Computed values

| crystal | space group | case | theory | formation energy at the VBM for charge state +1 [eV] | formation energy at the VBM for charge state 0 [eV] |
|---|---|---|---|---|---|
| AgCu2SbS4 | I-42m | substitutional W on the Sb site, under the most favorable growth conditions for the defect | r²SCAN with HSE06 band edges | 0.40 | 1.11 |